First-principles data

- Cs3InBr6 (No. 14): r²SCAN+rVV10 density 4.05 g/cm³, energy above competing phases 49 meV/atom, cohesive energy 3.04 eV/atom
- U3Rh4Ge4 (No. 71): DFT (r2SCAN) density 11.32 g/cm³, energy above competing phases 11 meV/atom, cohesive energy 5.59 eV/atom